When electrons in the conduction band of monoclinic La<sub>2</sub>NSeF (No. 12) is calculated with r2SCAN+SOC, the Seebeck coefficient at 300 K (doping 1e+18 per cm³) is -558 μV/K, the Seebeck coefficient at 300 K (doping 1e+19 per cm³) is -362 μV/K and the Seebeck coefficient at 300 K (doping 1e+20 per cm³) is -180 μV/K.
We ran r2SCAN+SOC on holes in SrAgAsO4 (Cmcm) and found that its Seebeck coefficient at 300 K (doping 1e+18 per cm³) is 671 μV/K, its Seebeck coefficient at 300 K (doping 1e+19 per cm³) is 473 μV/K, its Seebeck coefficient at 300 K (doping 1e+20 per cm³) is 280 μV/K and its Seebeck coefficient at 300 K (doping 1e+21 per cm³) is 118 μV/K.
When valence-band holes in orthorhombic thallium phosphide (TlP<sub>5</sub>) (No. 26) is calculated with r2SCAN+SOC (remark: The undoped crystal's own electrons and holes change the coefficient by 10 μV/K or more up to 10¹⁸ per cm³ at 900 K, and the second set's often at heavier doping and lower temperature too. Those values hang on the gap, and on giving electrons and holes the same relaxation time. r2SCAN usually makes a gap too narrow. HSE06 gives these bands a gap of 1.67 eV), the Seebeck coefficient at 300 K (doping 1e+18 per cm³) is 622 μV/K, the Seebeck coefficient at 300 K (doping 1e+19 per cm³) is 425 μV/K, the Seebeck coefficient at 300 K (doping 1e+20 per cm³) is 239 μV/K and the Seebeck coefficient at 300 K (doping 1e+21 per cm³) is 93 μV/K.
We ran r2SCAN+SOC on electrons in the conduction band of hexagonal molybdenum telluride (MoTe<sub>2</sub>) (No. 187) (remark: The undoped crystal's own electrons and holes change the coefficient by 10 μV/K or more up to 10¹⁸ per cm³ at 900 K, and the second set's often at heavier doping and lower temperature too. Those values hang on the gap, and on giving electrons and holes the same relaxation time. r2SCAN usually makes a gap too narrow. HSE06 gives these bands a gap of 1.25 eV) and found that its Seebeck coefficient at 300 K (doping 1e+18 per cm³) is -650 μV/K, its Seebeck coefficient at 300 K (doping 1e+19 per cm³) is -452 μV/K, its Seebeck coefficient at 300 K (doping 1e+20 per cm³) is -258 μV/K and its Seebeck coefficient at 300 K (doping 1e+21 per cm³) is -92 μV/K.
When electrons in BaZrO3 (Imma) is calculated with r2SCAN+SOC, the Seebeck coefficient at 300 K (doping 1e+18 per cm³) is -523 μV/K, the Seebeck coefficient at 300 K (doping 1e+19 per cm³) is -328 μV/K, the Seebeck coefficient at 300 K (doping 1e+20 per cm³) is -157 μV/K and the Seebeck coefficient at 300 K (doping 1e+21 per cm³) is -51 μV/K.
When electrons in the conduction band of Ge is calculated with r2SCAN+SOC (remark: The undoped crystal's own electrons and holes change the coefficient by 10 μV/K or more up to 10¹⁸ per cm³ at 600 K and up to 10¹⁹ at 900 K, and the second set's often at heavier doping and lower temperature too. Those values hang on the gap, and on giving electrons and holes the same relaxation time. r2SCAN usually makes a gap too narrow. HSE06 gives these bands a gap of 0.69 eV), the Seebeck coefficient at 300 K (doping 1e+18 per cm³) is -370 μV/K, the Seebeck coefficient at 300 K (doping 1e+19 per cm³) is -213 μV/K and the Seebeck coefficient at 300 K (doping 1e+20 per cm³) is -75 μV/K.
When electrons in the conduction band of trigonal CaTiTeO<sub>6</sub> (No. 149) is calculated with HSE06+SOC, the Seebeck coefficient at 300 K (doping 1e+18 per cm³) is -486 μV/K, the Seebeck coefficient at 300 K (doping 1e+19 per cm³) is -291 μV/K, the Seebeck coefficient at 300 K (doping 1e+20 per cm³) is -121 μV/K and the Seebeck coefficient at 300 K (doping 1e+21 per cm³) is -36 μV/K.
When electrons in CaYBiSe4 (P2/m) is calculated with HSE06+SOC, the Seebeck coefficient at 300 K (doping 1e+18 per cm³) is -483 μV/K, the Seebeck coefficient at 300 K (doping 1e+19 per cm³) is -289 μV/K, the Seebeck coefficient at 300 K (doping 1e+20 per cm³) is -117 μV/K and the Seebeck coefficient at 300 K (doping 1e+21 per cm³) is -31 μV/K.
When electrons in AgCd2GaTe4 (I-42m) is calculated with HSE06+SOC, the Seebeck coefficient at 300 K (doping 1e+18 per cm³) is -204 μV/K and the Seebeck coefficient at 300 K (doping 1e+19 per cm³) is -67 μV/K.
We ran HSE06+SOC on valence-band holes in hexagonal Sr<sub>5</sub>(PO<sub>4</sub>)<sub>3</sub>F (No. 176) (remark: The holes are so heavy that they may hop rather than move in bands, which the calculation assumes) and found that its Seebeck coefficient at 300 K (doping 1e+18 per cm³) is 751 μV/K, its Seebeck coefficient at 300 K (doping 1e+19 per cm³) is 553 μV/K, its Seebeck coefficient at 300 K (doping 1e+20 per cm³) is 355 μV/K and its Seebeck coefficient at 300 K (doping 1e+21 per cm³) is 161 μV/K.
We ran r2SCAN+SOC on valence-band holes in monoclinic potassium copper thorium sulfide (K<sub>2</sub>Cu<sub>2</sub>ThS<sub>4</sub>) (No. 12) (remark: The undoped crystal's own electrons and holes change the coefficient by 10 μV/K or more up to 10¹⁸ per cm³ at 900 K, and the second set's often at heavier doping and lower temperature too. Those values hang on the gap, and on giving electrons and holes the same relaxation time. r2SCAN usually makes a gap too narrow. HSE06 gives these bands a gap of 1.95 eV) and found that its Seebeck coefficient at 300 K (doping 1e+18 per cm³) is 622 μV/K, its Seebeck coefficient at 300 K (doping 1e+19 per cm³) is 424 μV/K, its Seebeck coefficient at 300 K (doping 1e+20 per cm³) is 228 μV/K and its Seebeck coefficient at 300 K (doping 1e+21 per cm³) is 53 μV/K.
We ran HSE06+SOC on valence-band holes in tetragonal titanium rhenium boride (Ti<sub>2</sub>ReB<sub>2</sub>) (No. 127) and found that its Seebeck coefficient at 300 K (doping 1e+18 per cm³) is 7 μV/K, its Seebeck coefficient at 300 K (doping 1e+19 per cm³) is 7 μV/K, its Seebeck coefficient at 300 K (doping 1e+20 per cm³) is 7 μV/K and its Seebeck coefficient at 300 K (doping 1e+21 per cm³) is 7 μV/K.
When electrons in the conduction band of orthorhombic barium lanthanum gold sulfide (BaLaAuS<sub>3</sub>) (No. 63) is calculated with HSE06+SOC, the Seebeck coefficient at 300 K (doping 1e+18 per cm³) is -496 μV/K, the Seebeck coefficient at 300 K (doping 1e+19 per cm³) is -301 μV/K, the Seebeck coefficient at 300 K (doping 1e+20 per cm³) is -127 μV/K and the Seebeck coefficient at 300 K (doping 1e+21 per cm³) is -35 μV/K.
When electrons in the conduction band of monoclinic Y<sub>4</sub>N<sub>2</sub>Te<sub>2</sub>S (No. 12) is calculated with HSE06+SOC, the Seebeck coefficient at 300 K (doping 1e+18 per cm³) is -552 μV/K, the Seebeck coefficient at 300 K (doping 1e+19 per cm³) is -355 μV/K, the Seebeck coefficient at 300 K (doping 1e+20 per cm³) is -171 μV/K and the Seebeck coefficient at 300 K (doping 1e+21 per cm³) is -30 μV/K.
We ran HSE06+SOC on valence-band holes in orthorhombic ordered GeTe<sub>0.25</sub>Se<sub>0.75</sub> (No. 31) and found that its Seebeck coefficient at 300 K (doping 1e+18 per cm³) is 465 μV/K, its Seebeck coefficient at 300 K (doping 1e+19 per cm³) is 276 μV/K, its Seebeck coefficient at 300 K (doping 1e+20 per cm³) is 130 μV/K and its Seebeck coefficient at 300 K (doping 1e+21 per cm³) is 52 μV/K.
We ran r2SCAN+SOC on electrons in WMo2S6 (P3m1) (remark: The undoped crystal's own electrons and holes change the coefficient by 10 μV/K or more up to 10¹⁸ per cm³ at 900 K, and the second set's often at heavier doping and lower temperature too. Those values hang on the gap, and on giving electrons and holes the same relaxation time. r2SCAN usually makes a gap too narrow. HSE06 gives these bands a gap of 1.45 eV) and found that its Seebeck coefficient at 300 K (doping 1e+18 per cm³) is -613 μV/K, its Seebeck coefficient at 300 K (doping 1e+19 per cm³) is -415 μV/K, its Seebeck coefficient at 300 K (doping 1e+20 per cm³) is -225 μV/K and its Seebeck coefficient at 300 K (doping 1e+21 per cm³) is -74 μV/K.
We ran HSE06+SOC on electrons in the conduction band of triclinic ZnInGaSe<sub>3</sub>S (No. 1) and found that its Seebeck coefficient at 300 K (doping 1e+18 per cm³) is -281 μV/K, its Seebeck coefficient at 300 K (doping 1e+19 per cm³) is -112 μV/K and its Seebeck coefficient at 300 K (doping 1e+20 per cm³) is -30 μV/K.
We ran r2SCAN+SOC on valence-band holes in ω-WB<sub>2</sub> (remark: The undoped crystal's own electrons and holes change the coefficient by 10 μV/K or more up to 10²¹ per cm³ at 300 K, up to 10²¹ at 600 K and up to 10²¹ at 900 K, and the second set's often at heavier doping and lower temperature too. Those values, of which some even have their sign reversed, hang on the overlap, and on giving electrons and holes the same relaxation time. r2SCAN can close a real gap) and found that its Seebeck coefficient at 300 K (doping 1e+21 per cm³) is -2 μV/K.
When holes in Sr2AlSbO6 (Fm-3m) is calculated with HSE06+SOC, the Seebeck coefficient at 300 K (doping 1e+18 per cm³) is 699 μV/K, the Seebeck coefficient at 300 K (doping 1e+19 per cm³) is 501 μV/K, the Seebeck coefficient at 300 K (doping 1e+20 per cm³) is 306 μV/K and the Seebeck coefficient at 300 K (doping 1e+21 per cm³) is 134 μV/K.
We ran HSE06+SOC on valence-band holes in alpha-Al<sub>4</sub>SiC<sub>4</sub> and found that its Seebeck coefficient at 300 K (doping 1e+18 per cm³) is 684 μV/K, its Seebeck coefficient at 300 K (doping 1e+19 per cm³) is 485 μV/K, its Seebeck coefficient at 300 K (doping 1e+20 per cm³) is 287 μV/K and its Seebeck coefficient at 300 K (doping 1e+21 per cm³) is 89 μV/K.
When electrons in the conduction band of brookite (TiO<sub>2</sub>) is calculated with r2SCAN+SOC, the Seebeck coefficient at 300 K (doping 1e+18 per cm³) is -593 μV/K, the Seebeck coefficient at 300 K (doping 1e+19 per cm³) is -395 μV/K, the Seebeck coefficient at 300 K (doping 1e+20 per cm³) is -203 μV/K and the Seebeck coefficient at 300 K (doping 1e+21 per cm³) is -54 μV/K.
When electrons in the conduction band of orthorhombic AgHgSBr (No. 51) is calculated with HSE06+SOC, the Seebeck coefficient at 300 K (doping 1e+18 per cm³) is -346 μV/K, the Seebeck coefficient at 300 K (doping 1e+19 per cm³) is -162 μV/K and the Seebeck coefficient at 300 K (doping 1e+20 per cm³) is -45 μV/K.
When electrons in the conduction band of monoclinic IrSbS<sub>4</sub> (No. 12) is calculated with r2SCAN+SOC (remark: The undoped crystal's own electrons and holes change the coefficient by 10 μV/K or more up to 10¹⁸ per cm³ at 900 K, and the second set's often at heavier doping and lower temperature too. Those values hang on the gap, and on giving electrons and holes the same relaxation time. r2SCAN usually makes a gap too narrow. HSE06 gives these bands a gap of 1.78 eV), the Seebeck coefficient at 300 K (doping 1e+18 per cm³) is -496 μV/K, the Seebeck coefficient at 300 K (doping 1e+19 per cm³) is -311 μV/K, the Seebeck coefficient at 300 K (doping 1e+20 per cm³) is -176 μV/K and the Seebeck coefficient at 300 K (doping 1e+21 per cm³) is -83 μV/K.
We ran HSE06+SOC on valence-band holes in triclinic Al<sub>11</sub>O<sub>15</sub>N (No. 1) and found that its Seebeck coefficient at 300 K (doping 1e+18 per cm³) is 697 μV/K, its Seebeck coefficient at 300 K (doping 1e+19 per cm³) is 499 μV/K, its Seebeck coefficient at 300 K (doping 1e+20 per cm³) is 300 μV/K and its Seebeck coefficient at 300 K (doping 1e+21 per cm³) is 106 μV/K.